With r²SCAN+rVV10, we obtain for Tl$_{2}$Au$_{2}$P$_{2}$Se$_{6}$ (space group #12) an average QTAIM atomic volume of Tl of 29.5 Å3, an average QTAIM atomic volume of Au of 25.4 Å3, an average QTAIM atomic volume of P of 14.6 Å3 and an average QTAIM atomic volume of Se of 28.9 Å3.